First-principles data

Compound & Space group & Theory & Result \\
\hline
MgCdSi$_{2}$As$_{4}$ & I$\bar{4}$, tetragonal & r²SCAN+rVV10 & unit-cell volume 374.6 Å³; number of formula units Z 2 \\
Fe$_{2}$PtPd$_{3}$Ni$_{2}$ & Amm2, orthorhombic & EAM (force field) & unit-cell volume 209.3 Å³; number of atoms in the cell 16; volume per atom 13.08 Å³ \\
Y4SeSTe4 & Imm2 & DFT-LDA & unit-cell volume (20 atoms) 655.5 Å³ \\
Hf$_{3}$Nb$_{2}$Ga$_{3}$ & P6$_{3}$/mcm, hexagonal & DFT (r2SCAN) & unit cell volume (16 atoms) 293.8 Å³ \\
ThPt$_{2}$Ge$_{2}$ & P4/nmm, tetragonal & SevenNet-0 (machine-learned potential) & cell volume V 193.7 Å³; number of atoms in the cell 10 \\
wurtz-stannite Cu$_{2}$CdSiS$_{4}$ & - & DFT (r2SCAN) & unit cell volume 305.8 Å³; number of formula units Z 2; volume per atom 19.11 Å³ \\
Ti$_{6}$InBi & Pm$\bar{3}$, cubic & DFT (PBEsol) & unit-cell volume 141.5 Å³; number of formula units Z 1 \\
Zr$_{4}$H$_{5}$ & P$\bar{4}$2m, tetragonal & DFT-LDA & volume of the conventional unit cell 101.8 Å³; number of atoms in the cell 9 \\